Simulation summary

Crystal, Space group, Method, Result
Heusler AlNi₂Cr, -, r2SCAN, unit-cell volume 192.4 Å³; number of formula units Z 4
In2GaAlO6, P-6m2, r2SCAN, volume of the unit cell 111.9 Å³; number of formula units Z 1; volume per atom 11.19 Å³
BiAgO₂, C2/m, MACE-MPA-0 (machine-learned potential), cell volume V 314.6 Å³; number of formula units Z 4
HfZrC₂, P4/mmm, PBE, volume of the unit cell 51.27 Å³; number of formula units Z 1